DFT results

crystal; symmetry; theory; birefringence at 589 nm, if that lies below the direct gap; refractive index at 589 nm, if that lies below the direct gap
YZr5O12; P1, triclinic; r²SCAN with independent particles and HSE06's gap, at 589 nm; 0.397; 2.35